Computed values

We ran GGA-PBEsol on the lead selenide Pb2Se3 (C2/c, No. 15) and found that its average nearest-neighbor distance at the 6-coordinate Se site is 3.109 Å.